GeBiSbS₄ (R3m, no. 160); rVV10; unit cell volume (hexagonal axes): 521.5 Å³; number of formula units Z: 3
SrAuAg intermetallic (P1̄, no. 2); AM05; unit-cell volume (Z = 2): 144.1 Å³